DFT results

r2SCAN+U gives hexagonal BaFeO₃ a maximum ρλ over the transport axes of 364 ×10⁻¹⁶ Ω m². DFT (r2SCAN) gives LaNbSi3 (P63/mmc) a maximum ρλ over the transport axes of 23.5 ×10⁻¹⁶ Ω m². r2SCAN+rVV10 predicts that HfPoS (P3m1) has a maximum ρλ over the transport axes of 478 ×10⁻¹⁶ Ω m². r2SCAN+rVV10 predicts that Rb₂IrBr₂Cl₄ (No. 139) has a maximum ρλ over the transport axes of 58.0 ×10⁻¹⁶ Ω m² and a spin polarisation of the current of -100 %. DFT (r2SCAN) predicts that Ti₂Nb₆Pt (No. 12) has a maximum ρλ over the transport axes of 12.8 ×10⁻¹⁶ Ω m². DFT (r2SCAN) predicts that La3Ga2Si4 (C2/m) has a maximum ρλ over the transport axes of 25.4 ×10⁻¹⁶ Ω m². DFT (r2SCAN) predicts that CuIn5 (P4/mmm) has a maximum ρλ over the transport axes of 8.81 ×10⁻¹⁶ Ω m². DFT (r2SCAN) gives CuAgAu (No. 12) a maximum ρλ over the transport axes of 11.9 ×10⁻¹⁶ Ω m².